Sr2HfTcO6 (space group Fm-3m); r2SCAN; absolute value of the nuclear quadrupole coupling constant of hafnium 29.6 MHz; maximum hafnium nuclear quadrupole resonance (NQR) frequency 6.34 MHz; technetium electric field gradient (V$_{zz}$) -0.17 ×10²¹ V/m²; η$_Q$(Tc) 0.00; absolute value of the nuclear quadrupole coupling constant of technetium 0.530 MHz; maximum technetium nuclear quadrupole resonance (NQR) frequency 0.088 MHz
ThGeSe (space group I4/mmm, tetragonal); r2SCAN; absolute value of the nuclear quadrupole coupling constant of germanium 98.9 MHz; maximum germanium nuclear quadrupole resonance (NQR) frequency 16.0 MHz; selenium electric field gradient (V$_{zz}$) -4.15 ×10²¹ V/m²; η$_Q$(Se) 0.00
CaMgAsI (space group R$\bar{3}$m, rhombohedral); r2SCAN+rVV10; absolute value of the nuclear quadrupole coupling constant of magnesium 0.795 MHz; maximum magnesium nuclear quadrupole resonance (NQR) frequency 0.239 MHz; arsenic electric field gradient (V$_{zz}$) -0.101 ×10²¹ V/m²; η$_Q$(As) 0.00; absolute value of the nuclear quadrupole coupling constant of arsenic 0.756 MHz; maximum arsenic nuclear quadrupole resonance (NQR) frequency 0.378 MHz
CaMg$_4$Zn$_2$ (space group P4$_2$/mnm, tetragonal); r2SCAN; absolute value of the nuclear quadrupole coupling constant of magnesium 3.61 MHz; maximum magnesium nuclear quadrupole resonance (NQR) frequency 1.08 MHz; zinc electric field gradient (V$_{zz}$) -2.39 ×10²¹ V/m²; η$_Q$(Zn) 0.79; absolute value of the nuclear quadrupole coupling constant of zinc 7.05 MHz; maximum zinc nuclear quadrupole resonance (NQR) frequency 1.93 MHz
Hf$_3$CuAl$_3$Ge$_2$ (space group P$\bar{6}$2m, hexagonal); r2SCAN; absolute value of the nuclear quadrupole coupling constant of copper 10.8 MHz; maximum copper nuclear quadrupole resonance (NQR) frequency 5.38 MHz; aluminum electric field gradient (V$_{zz}$) -1.23 ×10²¹ V/m²; η$_Q$(Al) 0.92; absolute value of the nuclear quadrupole coupling constant of aluminum 4.35 MHz; maximum aluminum nuclear quadrupole resonance (NQR) frequency 1.17 MHz
BaThAs$_2$ (space group R$\bar{3}$m, rhombohedral); r2SCAN+rVV10; absolute value of the nuclear quadrupole coupling constant of thorium 530 MHz; maximum thorium nuclear quadrupole resonance (NQR) frequency 159 MHz; arsenic electric field gradient (V$_{zz}$) 1.01 ×10²¹ V/m²; η$_Q$(As) 0.00; absolute value of the nuclear quadrupole coupling constant of arsenic 7.57 MHz; maximum arsenic nuclear quadrupole resonance (NQR) frequency 3.79 MHz
TaCu$_2$Zn (space group P4/mmm, tetragonal); r2SCAN; absolute value of the nuclear quadrupole coupling constant of copper 3.00 MHz; maximum copper nuclear quadrupole resonance (NQR) frequency 1.50 MHz; zinc electric field gradient (V$_{zz}$) -0.63 ×10²¹ V/m²; η$_Q$(Zn) 0.00; absolute value of the nuclear quadrupole coupling constant of zinc 1.85 MHz; maximum zinc nuclear quadrupole resonance (NQR) frequency 0.554 MHz
Ba$_2$Mg$_4$Zn$_3$Ga (space group P$\bar{4}$m2, tetragonal); r2SCAN; absolute value of the nuclear quadrupole coupling constant of gallium 25.3 MHz; maximum gallium nuclear quadrupole resonance (NQR) frequency 12.6 MHz
ordered GaSb$_{0.75}$As$_{0.25}$ (space group P$\bar{4}$3m, cubic); r2SCAN+rVV10; absolute value of the nuclear quadrupole coupling constant of antimony 34.8 MHz; maximum antimony nuclear quadrupole resonance (NQR) frequency 10.4 MHz; arsenic electric field gradient (V$_{zz}$) 0.00 ×10²¹ V/m²
Ti$_6$InC (space group R$\bar{3}$, rhombohedral); r2SCAN; absolute value of the nuclear quadrupole coupling constant of indium 54.2 MHz; maximum indium nuclear quadrupole resonance (NQR) frequency 9.03 MHz; carbon electric field gradient (V$_{zz}$) 0.23 ×10²¹ V/m²; η$_Q$(C) 0.00
ScMg$_2$CSb (space group P4/mmm, tetragonal); r2SCAN; absolute value of the nuclear quadrupole coupling constant of magnesium 23.4 MHz; maximum magnesium nuclear quadrupole resonance (NQR) frequency 6.99 MHz; carbon electric field gradient (V$_{zz}$) -1.69 ×10²¹ V/m²; η$_Q$(C) 0.00; antimony electric field gradient (V$_{zz}$) -3.30 ×10²¹ V/m²; η$_Q$(Sb) 0.00
LiBaPd$_2$Ge$_2$ (space group P$\bar{3}$m1, trigonal); r2SCAN; absolute value of the nuclear quadrupole coupling constant of barium 28.8 MHz; maximum barium nuclear quadrupole resonance (NQR) frequency 14.4 MHz; palladium electric field gradient (V$_{zz}$) 2.64 ×10²¹ V/m²; η$_Q$(Pd) 0.00; absolute value of the nuclear quadrupole coupling constant of palladium 42.2 MHz; maximum palladium nuclear quadrupole resonance (NQR) frequency 12.7 MHz
SrCa$_2$PdO$_5$ (space group Immm, orthorhombic); r2SCAN; absolute value of the nuclear quadrupole coupling constant of calcium 2.78 MHz; maximum calcium nuclear quadrupole resonance (NQR) frequency 0.583 MHz
ScZrPd2Sn2 (space group R3m); r2SCAN; absolute value of the nuclear quadrupole coupling constant of zirconium 2.69 MHz; maximum zirconium nuclear quadrupole resonance (NQR) frequency 0.806 MHz
TcAuAl$_2$ (space group P4/mmm, tetragonal); r2SCAN; absolute value of the nuclear quadrupole coupling constant of aluminum 7.46 MHz; maximum aluminum nuclear quadrupole resonance (NQR) frequency 2.04 MHz
VW$_2$MoCr (space group P2$_1$/m, monoclinic); r2SCAN; absolute value of the nuclear quadrupole coupling constant of molybdenum 0.883 MHz; maximum molybdenum nuclear quadrupole resonance (NQR) frequency 0.254 MHz; chromium electric field gradient (V$_{zz}$) 0.48 ×10²¹ V/m²; η$_Q$(Cr) 0.10; absolute value of the nuclear quadrupole coupling constant of chromium 1.76 MHz; maximum chromium nuclear quadrupole resonance (NQR) frequency 0.881 MHz
LiHP2O6 (space group C2/c); r2SCAN; absolute value of the nuclear quadrupole coupling constant of hydrogen 0.042 MHz; maximum hydrogen nuclear quadrupole resonance (NQR) frequency 0.034 MHz; phosphorus electric field gradient (V$_{zz}$) -7.77 ×10²¹ V/m²; η$_Q$(P) 0.54
La2Ir4GaGe3 (space group P-4m2); r2SCAN; absolute value of the nuclear quadrupole coupling constant of gallium 10.7 MHz; maximum gallium nuclear quadrupole resonance (NQR) frequency 5.37 MHz
MnCrSbF6 (space group C2/c); r2SCAN+U; absolute value of the nuclear quadrupole coupling constant of chromium 10.9 MHz; maximum chromium nuclear quadrupole resonance (NQR) frequency 5.66 MHz; antimony electric field gradient (V$_{zz}$) -82.3 ×10²¹ V/m²; η$_Q$(Sb) 0.15; absolute value of the nuclear quadrupole coupling constant of antimony 1081 MHz; maximum antimony nuclear quadrupole resonance (NQR) frequency 323 MHz
Ni3Sn-type La$_3$Al (space group P6$_3$/mmc, hexagonal); r2SCAN; absolute value of the nuclear quadrupole coupling constant of aluminum 2.42 MHz; maximum aluminum nuclear quadrupole resonance (NQR) frequency 0.726 MHz
BaBiPuO$_6$ (space group P$\bar{3}$1c, trigonal); r2SCAN+U; absolute value of the nuclear quadrupole coupling constant of bismuth 7.68 MHz; maximum bismuth nuclear quadrupole resonance (NQR) frequency 1.28 MHz; oxygen electric field gradient (V$_{zz}$) 4.59 ×10²¹ V/m²; η$_Q$(O) 0.66; absolute value of the nuclear quadrupole coupling constant of oxygen 2.84 MHz; maximum oxygen nuclear quadrupole resonance (NQR) frequency 0.796 MHz
Cs$_2$Pd$_3$S$_4$ (space group Fmmm, orthorhombic); r2SCAN+rVV10; absolute value of the nuclear quadrupole coupling constant of sulfur 2.78 MHz; maximum sulfur nuclear quadrupole resonance (NQR) frequency 1.41 MHz
Cs$_2$TeI$_2$Br$_4$ (space group I4/mmm, tetragonal); r2SCAN+rVV10; absolute value of the nuclear quadrupole coupling constant of bromine 278 MHz; maximum bromine nuclear quadrupole resonance (NQR) frequency 139 MHz
C$_{12}$H$_{16}$CaN$_{12}$O$_{16}$Rb$_2$ (space group C2/m, monoclinic); r2SCAN+rVV10; absolute value of the nuclear quadrupole coupling constant of calcium 1.95 MHz; maximum calcium nuclear quadrupole resonance (NQR) frequency 0.398 MHz
BaCaPdAu (space group R3m, rhombohedral); r2SCAN; absolute value of the nuclear quadrupole coupling constant of calcium 4.69 MHz; maximum calcium nuclear quadrupole resonance (NQR) frequency 1.00 MHz
ZrSe$_2$S (space group P2$_1$/m, monoclinic); r2SCAN+rVV10; absolute value of the nuclear quadrupole coupling constant of sulfur 34.7 MHz; maximum sulfur nuclear quadrupole resonance (NQR) frequency 17.4 MHz
Sr$_2$LaAg$_2$ (space group P4/mbm, tetragonal); r2SCAN; absolute value of the nuclear quadrupole coupling constant of lanthanum 15.9 MHz; maximum lanthanum nuclear quadrupole resonance (NQR) frequency 3.41 MHz; silver electric field gradient (V$_{zz}$) -3.85 ×10²¹ V/m²; η$_Q$(Ag) 0.09
LaNi$_2$Si$_2$ (space group I4/mmm, tetragonal); r2SCAN; absolute value of the nuclear quadrupole coupling constant of nickel 1.28 MHz; maximum nickel nuclear quadrupole resonance (NQR) frequency 0.641 MHz; silicon electric field gradient (V$_{zz}$) 3.29 ×10²¹ V/m²; η$_Q$(Si) 0.00
Li2MnI5 (space group Cm); r2SCAN+U+rVV10; absolute value of the nuclear quadrupole coupling constant of manganese 9.95 MHz; maximum manganese nuclear quadrupole resonance (NQR) frequency 2.97 MHz
K$_5$CaTaP$_4$ (space group Cc, monoclinic); r2SCAN+rVV10; absolute value of the nuclear quadrupole coupling constant of tantalum 312 MHz; maximum tantalum nuclear quadrupole resonance (NQR) frequency 61.5 MHz
CsBa2NpO5 (space group Immm); r2SCAN+U; absolute value of the nuclear quadrupole coupling constant of barium 53.1 MHz; maximum barium nuclear quadrupole resonance (NQR) frequency 27.9 MHz
LaPdZn$_3$ (space group P6$_3$/mmc, hexagonal); r2SCAN; absolute value of the nuclear quadrupole coupling constant of palladium 55.3 MHz; maximum palladium nuclear quadrupole resonance (NQR) frequency 16.6 MHz; zinc electric field gradient (V$_{zz}$) -4.82 ×10²¹ V/m²; η$_Q$(Zn) 0.27; absolute value of the nuclear quadrupole coupling constant of zinc 14.2 MHz; maximum zinc nuclear quadrupole resonance (NQR) frequency 4.20 MHz